Computed values

Crystal, Space group, Method, Remark, Result
MgPo₂, Pnnm, r²SCAN, -, magnetic moment 0.00 μB/formula unit
Cr4ZrSe8, P-3m1, mBEEF, another spin order may be lower, net magnetic moment 11.61 μB/formula unit
Ag4SiO4, P42/n, HSE, -, magnetic moment per formula unit 0.00 μB
Co4Pt3, I4/mmm, r²SCAN, -, magnetic moment 8.71 μB per formula unit
MnAl₂SnO₆, R3, r²SCAN, another spin order may be lower, total spin moment 5.0 μB per formula unit
BeCdSn₂P₄, I4̄, r2SCANh, -, total magnetic moment 0.00 μB per formula unit
MnFe₃N, R3̄m, RPBE, another spin order may be lower, magnetic moment 5.98 μB/formula unit
CsAg₄Cd₅, P4/nmm, r2SCAN+rVV10, -, net magnetisation per formula unit 0.00 Bohr magnetons
Na₃Li₄Be₃Cl₁₃, P6₃, GGA-PBEsol, -, total spin moment 0.00 μB/formula unit
FrRbO, F4̄3m, r2SCANh, -, magnetic moment per formula unit 0.00 μB
Ca2BiO4, Pbam, r2SCAN+rVV10, -, net moment 0.00 μB/formula unit
PbSb₂Te₄, R3̄m, r2SCAN+rVV10, -, magnetic moment 0.00 μB/formula unit